AuAlSeS (space group P2) by LAK (remark: doubtful: it includes the strain energy of another functional's geometry) → AuAlS2–AuAlSe2 mixing energy (P2/c endmembers as reference) 11.19 meV per atom